| Formula | Symmetry | Theory | Result |
|---|---|---|---|
| Cs4RbKAs2 (cesium rubidium potassium arsenide) | P-62m | DFT-HSE06 | cell volume 1104 Å³; number of formula units Z 3 |
| Hf-Zn-Ga compound HfZnGa2 | C2/m | DFT-r2SCAN | cell volume (8 atoms) 129.2 Å³ |